Calculated properties

Y5CoAu4 (P4/mmm) | PBEsol | E$_{f}$ -0.70 eV/atom
NbVS$_{4}$ (#51) | r2SCAN+rVV10 | E$_{f}$ -1.13 eV/atom
MgCd2Se2S (Cmc21) | r2SCAN+rVV10 | E$_{f}$ -1.01 eV/atom
Hg$_{2}$SeIBr (#12) | r2SCAN+rVV10 | E$_{f}$ -0.36 eV/atom
barium triselenide (BaSe$_{3}$) (#41) | PBEsol | E$_{f}$ -1.01 eV/atom
SrMo$_{2}$Si$_{2}$C (#123) | HSE06 | E$_{f}$ -0.29 eV/atom
BaSrZn2 (P4/mmm) | r2SCAN | E$_{f}$ -0.16 eV/atom
TaOs2 (Cmcm) | r2SCAN | E$_{f}$ -0.05 eV/atom
CrPtGa (#8) | r2SCAN | E$_{f}$ -0.45 eV/atom
C7H5O2I (P21) | r2SCAN+rVV10 | E$_{f}$ -0.16 eV/atom
TiRu$_{6}$Ge$_{6}$ (#191) | PBEsol | E$_{f}$ -0.17 eV/atom
ZnS$_{0.077}$O$_{0.923}$ (#216), random solid solution | r2SCAN | E$_{f}$ -1.55 eV/atom
LaPt2Al2 (I4/mmm) | r2SCAN | E$_{f}$ -1.21 eV/atom
normal spinel magnesium orthostannate (#227) | r2SCAN | E$_{f}$ -2.49 eV/atom
Ba$_{2}$Mg$_{6}$PdZn (#225) | r2SCAN | E$_{f}$ -0.19 eV/atom
Sc$_{3}$Pt$_{2}$In$_{3}$ (#189) | r2SCAN | E$_{f}$ -0.96 eV/atom
BiSb$_{3}$S$_{4}$O$_{4}$ (#38) | SOGGA | E$_{f}$ -0.81 eV/atom
Ba$_{2}$SrWO$_{6}$ (#12) | r2SCAN | E$_{f}$ -3.00 eV/atom
ordered GeS$_{0.5}$Se$_{1.5}$ (#2) | rVV10 | E$_{f}$ -0.12 eV/atom
HfTiBS (#164) | r2SCAN | E$_{f}$ -1.27 eV/atom
scheelite lutetium lithium fluoride | HSE06 | E$_{f}$ -3.88 eV/atom
Mn$_{3}$FeN$_{3}$ (#194) | r2SCAN | E$_{f}$ -0.41 eV/atom
Y$_{3}$PtZn$_{2}$ (#123) | BLYP | E$_{f}$ -0.79 eV/atom
WRu$_{2}$Zn (#225) | HSE06 (remark: doubtful: it includes the strain energy of another functional's geometry) | E$_{f}$ -0.26 eV/atom